Computed values

## tetragonal Ag5CaSc4 (space group P4/mmm)
r2SCAN results
d_NN(Sc–Ag): 2.90 Å
d_NN(Ca–Ag): 3.22 Å

## CaBi2PdO6 (space group R3)
r2SCAN results
mean Bader basin volume V_Bader of Ca: 11.0 Å³
mean Bader basin volume V_Bader of Bi: 19.2 Å³
mean Bader basin volume V_Bader of Pd: 11.2 Å³
mean Bader basin volume V_Bader of O: 13.3 Å³

## orthorhombic Er3Fe4Ge4 (space group Immm)
r2SCAN results
shortest Fe–Fe distance: 2.41 Å
d_NN(Fe–Ge): 2.48 Å
d_NN(Er–Ge): 2.90 Å

## Ba4AlSbO8 (space group Cmmm), at 300 K
r2SCAN results
3rd-order/2nd-order force ratio in percent for thermal displacements with classical statistics: 15
four-phonon share of heat-carrying phonon scattering in per cent: 7
percentage of lattice thermal conductivity from wave-like tunnelling: 7

## CrPaO4 (space group Pbcn)
r2SCAN+U results
principal component of the electric field gradient at the chromium site: -0.75 ×10²¹ V/m²
electric field gradient asymmetry η at the chromium nucleus: 0.62
Cr quadrupolar coupling magnitude: 2.71 MHz
highest pure quadrupole resonance frequency of chromium: 1.44 MHz

## Ta2NbMn3 (space group P4/mmm)
r2SCAN results
Drude plasma frequency: 4.54 eV
root-mean-square Fermi velocity: 6.70 ×10⁵ m/s
ρλ: 16.4 ×10⁻¹⁶ Ω m²
ω_p,min: 4.48 eV
maximum Drude plasma frequency: 4.64 eV
best-axis ρλ: 15.4 ×10⁻¹⁶ Ω m²

## hexagonal In3La5Y (space group P63/mcm)
r2SCAN results
C11: 59.2 GPa
C12: 36.6 GPa
C13: 18.4 GPa
C33: 83.4 GPa
C44: 21.6 GPa

## monoclinic S3TeZr2 (space group C2/m)
r2SCAN+rVV10 results
hole effective mass along the b axis: 0.11 m_0
hole effective mass at 2° from the c axis: 0.32 m_0
hole eff. mass (2° from bc-plane normal): 12 m_0